Calculated properties

Crystal	Symmetry	Method	Remark	Result
monoclinic ordered Ba1.5Sr0.5ZnPSb	Pm	r2SCAN+SOC	-	unit cell volume 332.4 Å³; number of atoms in the cell 10
tetragonal CsTl2NbSe4	I-42m	PET-MAD-S 1.6 (machine-learned potential)	-	conventional cell volume (16 atoms) 551.9 Å³
L12 FeAu3	-	PET-OMat-S (machine-learned potential)	not the ground state	cell volume (Z = 1) 67.36 Å³
rhombohedral Li2GeTeO6	R3	DFT-PBE	-	cell volume V (hexagonal axes) 293.7 Å³; number of atoms in the cell 30
rhombohedral SnBi2ZrO6	R3	DFT-r2SCAN	-	cell volume (hexagonal axes, Z = 3) 455.6 Å³; volume per atom 15.19 Å³
monoclinic Ni3Pd7	C2/m	DFT-r2SCAN	-	volume of the conventional unit cell 278.2 Å³; number of atoms in the cell 20; volume per atom 13.91 Å³
tetragonal ZrTiSi	I4/mmm	r2SCAN+rVV10	-	conventional cell volume 211.4 Å³; number of formula units Z 4
tetragonal ZnSb2O6	P42/mnm	r2SCAN+rVV10	-	unit cell volume (Z = 2) 202.1 Å³
rhombohedral Sn2CSi2	R3m	SevenNet-0 (machine-learned potential)	-	unit cell volume (hexagonal axes, Z = 6) 625.1 Å³; volume per atom 20.84 Å³
Ruddlesden–Popper Sr3Ti2O7	I4/mmm	rigid-ion Morse (force field)	-	conventional cell volume (24 atoms) 315.0 Å³
trigonal Ni12H	P-3m1	DFT-r2SCAN	-	unit cell volume 128.3 Å³; number of atoms in the cell 13; volume per atom 9.870 Å³
tetragonal Pb2GaNbO6	P4/mmm	DFT-PBEsol	-	cell volume (10 atoms) 125.2 Å³
GaInN2	R-3m	DFT-PBE	-	unit cell volume (hexagonal axes, 12 atoms) 138.8 Å³
monoclinic Ge2Nb2O7	C2/m	DFT-HSE06	-	volume of the conventional unit cell 350.3 Å³; number of formula units Z 2; volume per atom 15.92 Å³
tetragonal ordered NbCoSi0.5Ge0.5	P-4m2	DFT-HSE06	-	cell volume V (6 atoms) 87.80 Å³
magnesite (MgCO3)	R-3c	DFT (LDA)	-	unit cell volume (hexagonal axes, 30 atoms) 267.8 Å³; volume per atom 8.926 Å³
trigonal ordered GeS1.5Se0.5	P3m1	DFT (LDA)	-	unit cell volume (6 atoms) 116.3 Å³
tetragonal Mg2GeO4	I-42m	MACE-MPA-0 (machine-learned potential)	-	cell volume 194.2 Å³; number of formula units Z 2
LiCuSi	P-3m1	DFT-r2SCAN	-	cell volume 78.00 Å³; number of formula units Z 2
hexagonal AlO(NO3)	P63/m	DFT-r2SCAN	-	volume of the unit cell (Z = 6) 560.9 Å³
Ba3Mg2Cu2Bi4	P-3m1	DFT-PBEsol	-	conventional cell volume (11 atoms) 343.1 Å³
tetragonal LiCuH2	P4/mmm	DFT-r2SCAN	-	unit-cell volume (4 atoms) 31.43 Å³
VSe	P63/mmc	DFT-PBEsol	-	conventional cell volume 66.50 Å³; number of formula units Z 2
tetragonal Ba2PdPt3Ga4	P-4m2	DFT-r2SCAN	-	unit cell volume 210.3 Å³; number of formula units Z 1; volume per atom 21.03 Å³
kotulskite (PdTe)	P63/mmc	vdW-DF-C09	-	unit cell volume (Z = 2) 86.26 Å³; volume per atom 21.57 Å³
tetragonal Th2SbN2	I4/mmm	DFT-r2SCAN	-	cell volume (Z = 2) 228.1 Å³
B2 RhAl	Pm-3m	optB88-vdW	-	cell volume V 27.17 Å³; number of atoms in the cell 2
Mg2HfGeO6	Cm	DFT-PBEsol	-	volume of the conventional unit cell 218.9 Å³; number of formula units Z 2
GaSnBi	Pnma	r2SCAN+rVV10	-	conventional cell volume 324.5 Å³; number of atoms in the cell 12
vacancy-ordered double perovskite Cs2SnBr6	Fm-3m	DFT-HSE06	-	unit cell volume (Z = 4) 1404 Å³
orthorhombic GeS	Pnma	rev-vdW-DF2	-	unit-cell volume (Z = 4) 166.1 Å³
cubic Ti	Im-3m	DFT (LDA)	-	volume of the unit cell (2 atoms) 31.60 Å³